With r²SCAN+rVV10, we obtain for C20H32Cl2MnN4O12 in P-1 a mean Bader basin volume (N) of 9.5 Å³, a mean Bader basin volume (H) of 3.7 Å³, a mean Bader basin volume (Mn) of 10.2 Å³, a mean Bader basin volume (C) of 10.0 Å³, a mean Bader basin volume (O) of 17.8 Å³ and a mean Bader basin volume (Cl) of 33.0 Å³.
Calculations on the Ir-Pt-Ni-Al compound IrPtNi2Al4 in I4mm, no. 107 (+3% strain along [110], no Poisson relaxation) with AM05 yield a density of states within about 0.2 eV of the Fermi level of 0.469 states/eV per atom.
Calculations on thallium tin telluride (Tl2SnTe) in I-42d, no. 122 with PBEsol+D3 yield a volume of 36.8 Å³/atom.
Calculations on TiN(100) [Fm-3m] grown on PrOBr(001) [P4/nmm] with r²SCAN+rVV10 (remark: this method failed a lab check: work of separation) yield a work of separation of 0.438 J/m².